Ta2PtCu3 (#166) by EAM (force field) => conventional cell volume (hexagonal axes, Z = 3) 251.7 Å³, volume per atom 13.98 Å³
Ba2ZnMoO6 (#225) by HSEsol => conventional cell volume (Z = 4) 516.6 Å³
Cu2Cr2O7 (C2/m) by r2SCAN => conventional cell volume (Z = 2) 275.0 Å³, volume per atom 12.50 Å³
CuSbS2 (R3m) by PBEsol => conventional cell volume (hexagonal axes, 12 atoms) 255.5 Å³, volume per atom 21.29 Å³
Rb3Mo7S14F3 (C2/m) by r2SCAN+rVV10 => conventional cell volume (108 atoms) 2231 Å³
MgNbPt2 (#123) by LDA => conventional cell volume (4 atoms) 60.90 Å³
Al2S3 (#9) by r2SCAN => conventional cell volume (20 atoms) 438.2 Å³
Sr2RhZnN (P4/mmm) by HSEsol => conventional cell volume 107.2 Å³, number of formula units Z 1
AlI3 (P21/c) by optB86b-vdW => conventional cell volume 649.1 Å³, number of formula units Z 4
IrPt2PdSi4 (#6) by PBEsol => conventional cell volume (8 atoms) 116.7 Å³
Li3NbO4 (#13) by HSE06 => conventional cell volume (Z = 2) 148.2 Å³
Li3NbS4 (P-43m) by PET-OMat-S (machine-learned potential) => conventional cell volume (Z = 1) 225.6 Å³